## hexagonal diamond (C)
DFT-PBEsol results
unit-cell volume (4 atoms): 22.55 Å³
volume per atom: 5.639 Å³

## HfSnO4 (Cmmm)
DFT (LDA) results
unit-cell volume: 144.0 Å³
number of formula units Z: 2